DFT results

- BeTe in F-43m, Be migration by the interstitial mechanism, charge: 2, path: the easiest: HSE06 on a learned potential's paths migration barrier 0.22 eV
- hexagonal WS<sub>2</sub> in P6<sub>3</sub>/mmc, interstitial Si (Si<sub>i</sub>) diffusion, bulk 2H, neutral charge state: DFT-r2SCAN migration barrier (within the (0 0 1) plane) 0.69 eV, upper bound on the migration barrier (in all three dimensions) 2.66 eV
- ZnS, interstitial Sb (Sb<sub>i</sub>) diffusion, zinc-blende, 1+ charge state: DFT-HSE06 (remark: this method missed its lab check) migration barrier (in all three dimensions) 0.83 eV
- InP, Hf migration by the interstitial mechanism, zinc-blende, charge +4: RPA+ on HSE06's orbitals migration barrier (in all three dimensions) 2.51 eV
- tetragonal ZrSiO<sub>4</sub> in I4<sub>1</sub>/amd, interstitial Mo (Mo<sub>i</sub>) diffusion, zircon-type, 6+ charge state: DFT-r2SCAN migration barrier (along [0 0 1]) 1.39 eV, upper bound on the migration barrier (in all three dimensions) 3.39 eV
- cubic SiC in F-43m, interstitial Na (Na<sub>i</sub>) diffusion, 3C, 1+ charge state: DFT-HSE06 migration barrier (in all three dimensions) 1.97 eV
- body-centered cubic Mo, Mo vacancy migration, path: the easiest: r²SCAN on a learned potential's paths migration barrier 1.38 eV
- ZrO2 in P21/c, Si migration by the interstitial mechanism, monoclinic, charge +4: DFT-r2SCAN migration barrier (within the (1 0 0) plane) 2.27 eV, upper bound on the migration barrier (in all three dimensions) 3.22 eV
- BN in P63/mmc, K migration by the interstitial mechanism, hexagonal, charge +1: DFT-r2SCAN migration barrier (within the (0 0 1) plane) 0.16 eV
- GaAs, interstitial Ru (Ru<sub>i</sub>) diffusion, zinc-blende, neutral charge state, unpaired electrons: 2: DFT-HSE06 (remark: The search reached its limit of time before it had tried every likely hop, so a lower path is likelier than usual) migration barrier (in all three dimensions) 0.92 eV
- monoclinic Al<sub>2</sub>O<sub>3</sub> in C2/m, Al-vacancy-assisted migration of Al-site Ca, θ-phase, 4- charge state: DFT-r2SCAN (remark: r2SCAN's barrier changed by +0.33 eV from the smaller supercell to the larger, so it may not be converged in the cell's size) migration barrier (along [0 1 0]) 2.96 eV, top of the highest hop in which the guest moves 2.16 eV, upper bound on the migration barrier (within the (0 0 1) plane) 3.35 eV, upper bound on the migration barrier (in all three dimensions) 3.47 eV
- Ni2HfSb in P63/mmc, Ni migration by the interstitial mechanism, path: the easiest: r²SCAN on a learned potential's paths migration barrier 2.33 eV